First-principles data

[r2SCAN] orthorhombic V₄Mn₃Fe (space group #47): convex hull distance ΔE_hull = 5 meV/atom, E_coh = 4.32 eV atom⁻¹, density of states at the Fermi level = 0.58 per eV per atom, γ_band = 10.88 mJ/(mol K²), mass density = 6.63 g/cc
[r²SCAN+U+rVV10] Cs2NaCu2Cl6 (space group C2/m): convex hull distance ΔE_hull = 52 meV/atom, density of states at the Fermi level = 0.49 per eV per atom, γ_band = 12.9 mJ/(mol K²), mass density = 3.39 g/cc
[r2SCAN] monoclinic Ag₂Mn₂TaS₆ (space group #12): convex hull distance ΔE_hull = 61 meV/atom, E_coh = 4.19 eV atom⁻¹, density of states at the Fermi level = 0.24 per eV per atom, γ_band = 6.2 mJ/(mol K²), mass density = 5.51 g/cc, SOC-corrected formation energy = -0.742 eV atom⁻¹
[r2SCAN] monoclinic Ca₃RhZn₃ (space group #12): convex hull distance ΔE_hull = 27 meV/atom, E_coh = 2.66 eV atom⁻¹, density of states at the Fermi level = 0.64 per eV per atom, γ_band = 10.57 mJ/(mol K²), mass density = 4.25 g/cc